anticotunnite dilithium oxide; r²SCAN; unit cell volume 90.89 Å³; number of atoms in the cell 12
elpasolite caesium lithium yttrium chloride; r²SCAN; volume of the conventional unit cell 1155 Å³; number of formula units Z 4